{"compound": "La3Pd2Sn4", "space_group": "C2/m", "method": "r2SCAN meta-GGA", "nearest neighbours (Pd–Sn) [Å]": 2.61, "nearest neighbours (La–Pd) [Å]": 3.27, "nearest neighbours (La–Sn) [Å]": 3.39}
{"compound": "wurtzite manganese(II) oxide", "space_group": "P6_3mc", "method": "r2SCAN+U", "nearest neighbours (Mn–O) [Å]": 2.05}
{"compound": "Sc2ZrAgN", "space_group": "P4/mmm", "method": "r2SCAN meta-GGA", "nearest neighbours (Sc–N) [Å]": 2.20, "nearest neighbours (Zr–N) [Å]": 2.24, "nearest neighbours (Zr–Ag) [Å]": 3.11}
{"compound": "Hf5TaCo6", "space_group": "Immm", "method": "r2SCAN meta-GGA", "nearest neighbours (Ta–Co) [Å]": 2.68, "nearest neighbours (Hf–Co) [Å]": 2.70}